Simulation summary

At the DFT (r2SCAN) level, Ti (P6/mmm) (under uniaxial strain of -0.75% in the [0001] direction) shows a density of states within about 0.2 eV of the Fermi level of 0.834 states/eV per atom, a mean Fermi velocity of 2.188 10⁵ m/s, an energy relative to the unstrained cell of 0.718 meV/atom and a uniaxial stress, positive in tension of -1.930 GPa.
According to DFT (LDA), the (100) surface of Cr2CoC (Pnma) (7.7 Å film) has a density of states within about 0.2 eV of the Fermi level of 1.259 states/eV per atom, a spin polarisation near the Fermi level of -5.29 % and a largest spin moment on one atom of 0.789 μB.
According to BEEF-vdW, the (110) surface of Rh8Cu (I4/mmm) (22.6 Å film) has a density of states within about 0.2 eV of the Fermi level of 1.781 states/eV per atom.
At the N12 level, YCrCo6 (P4/mmm) (remark: doubtful) shows a density of states within about 0.2 eV of the Fermi level of 1.245 states/eV per atom, a spin polarisation near the Fermi level of -50.48 % and a largest spin moment on one atom of 1.181 μB.
At the HSE03 level, ScAgZn$_2$ (Fm$\bar{3}$m) shows a density of states within about 0.2 eV of the Fermi level of 0.339 states/eV per atom and a mean Fermi velocity of 6.702 10⁵ m/s.
At the WC level, PtCuSb2 (P-3m1) shows a density of states within about 0.2 eV of the Fermi level of 0.352 states/eV per atom and a mean Fermi velocity of 7.754 10⁵ m/s.
At the rev-vdW-DF2 level, the (110) surface plane of Ti$_2$Mo$_2$Ru (I4/mmm) (thickness t = 6.5 Å) shows a density of states within about 0.2 eV of the Fermi level of 0.913 states/eV per atom.
At the GAM level, LaPdMnGe$_2$ (I$\bar{4}$m2) (-1% (110) biaxial strain) shows a density of states within about 0.2 eV of the Fermi level of 0.445 states/eV per atom, a spin polarisation near the Fermi level of -12.15 %, a largest spin moment on one atom of 3.884 μB, an energy relative to the unstrained cell of 2.772 meV/atom and a mean in-plane stress, positive in tension of -1.707 GPa.
At the optB86b-vdW+SOC level, Pb$_2$FeNbO$_6$ (Fm$\bar{3}$m) (remark: not the ground state) shows a density of states within about 0.2 eV of the Fermi level of 0.187 states/eV per atom, a largest spin moment on one atom of 3.919 μB and a largest orbital moment on one atom, in size of 0.027 μB. As measured, PbFe0.5Nb0.5O3 (alloy, rhombohedral perovskite, R3) has an ordered moment of 0.8 μB (polycrystal, for Fe, 77 K, neutron diffraction).
At the DFT (r2SCAN) level, TiCr$_5$Ga$_2$ (P$\bar{4}$m2) (under uniaxial strain of -1.5% in the [100] direction) shows a density of states within about 0.2 eV of the Fermi level of 0.564 states/eV per atom and an energy relative to the unstrained cell of 1.200 meV/atom.
At the DFT (PBEsol) level, Hf$_3$Fe$_2$Ni (P4/mmm) (under uniaxial strain of +3% in the [100] direction) shows a density of states within about 0.2 eV of the Fermi level of 0.891 states/eV per atom and a uniaxial stress, positive in tension of 5.708 GPa.
At the DFT (r2SCAN) level, the (110) surface of TaW2Mo (F-43m) (9.0 Å film) (remark: doubtful) shows a density of states within about 0.2 eV of the Fermi level of 0.630 states/eV per atom.
At the AM05 level, V$_2$Co$_3$ (I4/mmm) (under 4 GPa) shows a density of states within about 0.2 eV of the Fermi level of 1.003 states/eV per atom, a spin polarisation near the Fermi level of -19.24 % and a largest spin moment on one atom of 1.047 μB.
According to DFT (r2SCAN), Zr$_3$MoAu$_2$ (P4/mmm) has a density of states within about 0.2 eV of the Fermi level of 0.845 states/eV per atom, a Drude plasma energy (mean over directions) of 4.129 eV, a Drude plasma energy (in the basal plane) of 4.379 eV, a Drude plasma energy (along c) of 3.577 eV, a resistivity times mean free path, ρλ (mean over directions) of 12.10 10⁻¹⁶ Ω m² and a resistivity times mean free path, ρλ (in the basal plane) of 10.87 10⁻¹⁶ Ω m².
According to WC, MgPt$_2$ (P$\bar{6}$2m) has a density of states within about 0.2 eV of the Fermi level of 0.454 states/eV per atom.
According to rev-vdW-DF2, HgNi (Pm-3m) has a density of states within about 0.2 eV of the Fermi level of 0.638 states/eV per atom and a mean Fermi velocity of 5.278 10⁵ m/s.